| Formula | Symmetry | Functional | States at the Fermi level [per eV per atom] |
|---|---|---|---|
| YCo3ZnB | P6/mmm | r2SCAN | 0.60 |
| WRu3 | I4/mmm | r2SCAN | 0.80 |
| Cu4Dy3Si4 | Immm | r2SCAN | 0.20 |
| Pd2AgSb | Fm-3m | r2SCAN | 0.48 |
| Mn2EuO3 | P-3m1 | r²SCAN+U | 0.22 |
| Au8Ag2Rh | C2/m | r2SCAN | 0.34 |
| Zn3PdSc2 | Fmmm | r2SCAN | 0.49 |
| In2Ni3Ti2 | R-3m | r2SCAN | 0.42 |
| Nb3MgS6 | P6322 | r2SCAN | 0.34 |
| Ni6CuZn2 | C2/m | r2SCAN | 0.71 |
| Pd3SrO6 | Cmmm | r2SCAN | 0.074 |
| Al5Ir2 | Cccm | r2SCAN | 0.22 |
| Ti9C4O2 | P-3c1 | r2SCAN | 0.69 |
| ZnEuGeS4 | Fddd | r2SCAN | 0.43 |
| NiPdAu2Bi6 | P21/c | r²SCAN+rVV10 | 0.46 |
| Au3RhMg2 | Pm | r2SCAN | 0.43 |
| PdPt2Zn | P4/mmm | r2SCAN | 0.65 |
| ScHf2Zr | R3m | r2SCAN | 1.31 |
| Fe2ZrScGe2C | Cm | r2SCAN | 0.34 |
| Sc6Sb3AsSe2 | C2/m | r2SCAN | 0.36 |
| AuPdNi4 | F-43m | r2SCAN | 0.89 |
| Ru3Co3Y2B4 | P2/m | r2SCAN | 0.45 |
| ZnIrCaSr | R3m | r²SCAN+rVV10 | 0.77 |
| W4Ti | C2/m | r2SCAN | 0.55 |